PBr₂Cl₁₁ [C2, No. 5] was studied in r2SCAN+D3, where its net spin moment equals 0.00 μ_B/atom.
Within r²SCAN, ε-ZrH2 [I4/mmm] is found to have a ρ(300 K) for 8 nm × 8 nm wire from r2SCAN of 36.0 μΩ-cm.
Ti₁₃Sb₃ [Fm3̄, No. 202] was studied in GGA-PBE, where its average volume per atom equals 17.9 Å³/atom.
ScPd₂Au₇ [Cmmm, No. 65] was studied in r²SCAN, where its B0 equals 152 GPa.
PtCuBe₄ [R3m, No. 160] was studied in PBEsol with the coupling to phonons, where its linear specific heat coefficient equals 7.57 mJ/(mol K²).
Within r2SCAN with spin-orbit coupling, CsCaBi [P4/nmm, No. 129] (temperature: 300, doping: 20) is found to have an inertial (conductivity) effective mass at 300 K with 10²⁰ electrons/cm³ of 0.27 mₑ, a doping-optimized n-type power factor at 300 K for a 10 fs scattering time of 1.7 μW/(cm K²), an n-type PF_max (best axis, 300 K, τ = 10 fs) of 1.8 μW/(cm K²), a conductivity effective mass at a hole concentration of 10²⁰ cm⁻³ and 300 K of 2.63 mₑ, a (S²σ)_max for hole doping (CRTA, τ = 10 fs, T = 300 K) of 9.2 μW/(cm K²) and a p-type PF_max (best axis, 300 K, τ = 10 fs) of 10.8 μW/(cm K²).
Cd2TeS [Cm] was studied in GLLB-SC, where its direction-averaged hole mass mh (harmonic mean) equals 0.354 mₑ.
Within HSE06@PBE, lanthanum aluminium oxide [Imma, No. 74] (under +3.38% shear between [100] and [010]) is found to have a calculated minimum direct band gap of 5.975 eV. Measurements on unstrained LaAlO3 (perovskite, R-3c) find a band gap of 5.6 eV.